Simulation summary

Cs2RbAl2AsSe3 in P212121 by r2SCAN+rVV10 => magnetic moment per formula unit 0.00 μB
Zn2FeScO5 in Pnnm by r2SCAN+U => magnetic moment per formula unit 0.00 μB